DFT-r2SCAN run on monoclinic BaSrTi2Se6 in C2 finished: conventional cell volume = 520.0 Å³, number of atoms in the cell = 20, volume per atom = 26.00 Å³
PBEsol+U run on CaNiCl6 in R-3 finished: conventional cell volume (hexagonal axes, 24 atoms) = 514.6 Å³
DFT-PBEsol run on triclinic Cu2PbGe3As6 in P1 finished: conventional cell volume (Z = 1) = 276.3 Å³, volume per atom = 23.03 Å³
MACE-MPA-0 (machine-learned potential) run on tetragonal Hf2Au in I4/mmm finished: conventional cell volume = 122.0 Å³, number of atoms in the cell = 6
DFT-HSE06 run on huntite-type neodymium gallium borate finished: conventional cell volume (hexagonal axes) = 588.0 Å³, number of formula units Z = 3
DFT-r2SCAN run on tetragonal Ta8W3Re5S2 in P4mm finished: conventional cell volume = 298.4 Å³, number of atoms in the cell = 18
PET-OMat-S (machine-learned potential) run on orthorhombic Ti3NbSi2 in Cmmm finished: conventional cell volume = 380.7 Å³, number of formula units Z = 4
DFT-r2SCAN run on orthorhombic CaBN in Cmcm finished: conventional cell volume (Z = 4) = 150.6 Å³